Simulation summary

| Crystal | Space group | Method | Harmonic heat capacity C_V at 298 K (r2SCAN) [J/(mol K)] |
|---|---|---|---|
| BaCd2O3 | Pmmn | r2SCAN+rVV10, harmonic, at constant volume | 132.6 |